monoclinic CsReCl6 in C2/c by r2SCAN+rVV10 => rhenium site moment 1.24 μB
monoclinic Y2Zr3Si4 in P21/c by r²SCAN => average volume per atom 20.2 Å3/atom
monoclinic KNbOBr2Cl2 in C2 by r2SCAN+rVV10 => ΔE_hull 5 meV atom⁻¹, E_coh per atom 4.21 eV/atom, mass density 3.48 g cm⁻³
monoclinic ferric titanate in C2/c by r2SCAN+U (remark: without LO-TO splitting) => highest phonon wavenumber at q = 0 (without LO–TO splitting) 745 cm^-1
triclinic AgBi2F12 in P-1 by r2SCAN+D4 => modulus of rigidity 9 GPa, E 24 GPa
triclinic CeSe2Br2 in P-1 by r²SCAN => r2SCAN E_g w/o SOC 0.64 eV
CeGdO2I2 in P4mm by r2SCAN+rVV10 => closest Gd–O contact distance 2.29 Å, closest Ce–O contact distance 2.35 Å, closest Gd–I contact distance 3.40 Å, closest Ce–I contact distance 3.42 Å
monoclinic Na3GdBr6 in P21/c by r2SCAN+rVV10 => average vibrational frequency of the sodium atoms 127 cm^-1, average vibrational frequency of the gadolinium atoms 107 cm^-1, average vibrational frequency of the bromine atoms 91 cm^-1